compound	symmetry	functional	result
delta-TaN	Fm-3m	r²SCAN	conventional cell volume 85.45 Å³; number of formula units Z 4
Mn1 Pd1 Pt2	P4mm	MACE-MPA-0 (machine-learned potential)	conventional cell volume 121.9 Å³; number of atoms in the cell 8